First-principles data

compound; space group; method; result
ScInSb2Se2Te4; Pm; r2SCAN+D3(BJ); "unit cell volume 296.6 Å³; number of formula units Z 1"
NSe2Cl3; P-1; r2SCAN+D4; "unit cell volume (Z = 2) 301.0 Å³; volume per atom 25.08 Å³"
BeSc2SiN4; I-42m; r2SCAN; unit cell volume (16 atoms) 182.3 Å³
Sc4Pd4SnPb; P4/mnc; r2SCAN; unit cell volume (Z = 2) 385.8 Å³
Pb2BiNbO6; R3; rev-vdW-DF2; "unit cell volume (hexagonal axes, Z = 3) 481.4 Å³; volume per atom 16.05 Å³"
BaIn2Po4; I422; r2SCAN; "unit cell volume 573.6 Å³; number of formula units Z 2"
Cd5S2Se3; I-4m2; PET-OMAD-S+D3(BJ) (machine-learned potential); unit cell volume (20 atoms) 518.3 Å³
Rh2GeTe2; P63/mmc; r2SCAN+rVV10; "unit cell volume 206.2 Å³; number of atoms in the cell 10"
TbFe2Ge2; I4/mmm; r2SCAN; "unit cell volume 167.3 Å³; number of formula units Z 2"
HfMn2Ga5; I4/mmm; r2SCAN; "unit cell volume 244.3 Å³; number of formula units Z 2"
CuIn2AsTe2; I-4m2; PBEsol+D3; unit cell volume (Z = 2) 347.4 Å³
YAgAl2; Cmcm; r2SCAN; "unit cell volume 315.2 Å³; number of formula units Z 4; volume per atom 19.70 Å³"